DFT results

Formula & Case & Functional & Mean E_surf [J/m^2] & Mean surface stress (fxx + fyy)/2 (tension positive) [N/m] \\
\hline
A-site-ordered perovskite PrCu3Ru4O12 & (211) slab, O termination above PrRu (out of PrCuRu2), O, O and O and, on the other side, O termination above CuRu (out of PrCuRu2) and O & DFT (r2SCAN) & 1.54 & 1.0 \\